Calculated properties

We ran r²SCAN on amorphous W63Ti19Al18 (remark: a learned potential made the glass; some cells are partly ordered) and found that its phonon entropy S_ph (T = 300 K) is 4.01 k_B per atom and its phonon zero-point energy is 33.3 meV/atom. We ran r2SCAN+rVV10 on melt-quenched amorphous 61.5SiO$_2$·19.2B$_2$O$_3$·9Al$_2$O$_3$·10.3SrO (remark: a learned potential made the glass) and found that its phonon entropy S_ph (T = 300 K) is 1.77 k_B per atom and its phonon zero-point energy is 107 meV/atom. We ran r²SCAN on a-Hf4Fe (remark: a learned potential made the glass) and found that its phonon entropy S_ph (T = 300 K) is 5.18 k_B per atom and its phonon zero-point energy is 21.5 meV/atom. We ran r2SCAN+rVV10 on amorphous B63Ca37 oxynitride with 24% N (remark: a learned potential made the glass) and found that its phonon entropy S_ph (T = 300 K) is 1.82 k_B per atom and its phonon zero-point energy is 108 meV/atom. We ran r2SCAN+rVV10 on non-crystalline AsSeS (atomic ratio As:Se:S = 10:76:14) (remark: a learned potential made the glass) and found that its phonon entropy S_ph (T = 300 K) is 5.14 k_B per atom and its phonon zero-point energy is 27.0 meV/atom. When non-crystalline GeTeS (atomic ratio Ge:Te:S = 5:47:48) is calculated with r2SCAN+rVV10 (remark: a learned potential made the glass), the phonon entropy S_ph (T = 300 K) is 4.94 k_B per atom and the phonon zero-point energy is 29.1 meV/atom. When non-crystalline Hf24Nb8O68 is calculated with r2SCAN+rVV10 (remark: a learned potential made the glass), the phonon entropy S_ph (T = 300 K) is 2.37 k_B per atom and the phonon zero-point energy is 69.5 meV/atom. When non-crystalline Si25.9Ca11.1O63 is calculated with r2SCAN+rVV10 (remark: a learned potential made the glass), the phonon entropy S_ph (T = 300 K) is 1.95 k_B per atom and the phonon zero-point energy is 93.2 meV/atom. When amorphous C42Si42N16 at 2.716 g/cm³ is calculated with r2SCAN+rVV10 (remark: a learned potential made the glass), the phonon entropy S_ph (T = 300 K) is 1.23 k_B per atom and the phonon zero-point energy is 107 meV/atom. We ran r2SCAN+rVV10 on amorphous Hf85Ti15 oxide (remark: a learned potential made the glass) and found that its phonon entropy S_ph (T = 300 K) is 2.38 k_B per atom and its phonon zero-point energy is 68.9 meV/atom. We ran r2SCAN+rVV10 on non-crystalline Si–O–N (37.7 at.% Si, 36.1 at.% O and 26.2 at.% N) (remark: a learned potential made the glass; the cells have voids) and found that its phonon entropy S_ph (T = 300 K) is 1.43 k_B per atom and its phonon zero-point energy is 108 meV/atom. We ran r²SCAN on a-FeCoWB (atomic ratio Fe:Co:W:B = 56:19:10:15) (remark: a learned potential made the glass) and found that its phonon entropy S_ph (T = 300 K) is 3.22 k_B per atom and its phonon zero-point energy is 45.4 meV/atom. We ran r2SCAN+rVV10 on non-crystalline Zr18.7Ta8.8Al5.2O67.3 (remark: a learned potential made the glass) and found that its phonon entropy S_ph (T = 300 K) is 2.21 k_B per atom and its phonon zero-point energy is 72.4 meV/atom. When non-crystalline GeSbSe (atomic ratio Ge:Sb:Se = 20:27:53) is calculated with r2SCAN+rVV10 (remark: a learned potential made the glass), the phonon entropy S_ph (T = 300 K) is 5.16 k_B per atom and the phonon zero-point energy is 24.1 meV/atom. When non-crystalline SbTe (atomic ratio Sb:Te = 35:65) is calculated with r2SCAN+rVV10 (remark: a learned potential made the glass), the phonon entropy S_ph (T = 300 K) is 6.13 k_B per atom and the phonon zero-point energy is 16.4 meV/atom. We ran r²SCAN on amorphous Co55P25Zr15B5 (remark: a learned potential made the glass) and found that its phonon entropy S_ph (T = 300 K) is 3.21 k_B per atom and its phonon zero-point energy is 44.4 meV/atom.